DFT results

## GaNi2Pd (P4/mmm)
r²SCAN+SOC results
orbital moments (spins along c, Ni): 0.031 μB
orbital moments (spins along c, Pd): 0.004 μB
orbital moments (spins along a, Ni): 0.032 μB